First-principles data

rVV10 predicts that YClBr2 in C2/m has a unit cell volume of 533.0 Å³ and a number of atoms in the cell of 16. GGA-PBEsol predicts that Pb8Si7C in R3m has a unit cell volume (hexagonal axes, Z = 3) of 1347 Å³. DFT-LDA gives ScYO3 in P3m1 a unit cell volume (5 atoms) of 58.51 Å³ and a volume per atom of 11.70 Å³. GGA-PBEsol gives InI (indium(I) iodide) in P6_3/mmc a unit cell volume of 157.8 Å³ and a number of formula units Z of 2.